Calculated properties

chalcopyrite BeGeP2, (101)-oriented surface, half a plane of P termination above Be
functional: r2SCAN meta-GGA
E_surf: 1.31 J m⁻²

C13H13NO2 [Cc, #9]
functional: HSE06 hybrid DFT
calculated smallest direct band-gap energy E_g,dir: 4.65 eV
calculated band gap with SOC: 4.63 eV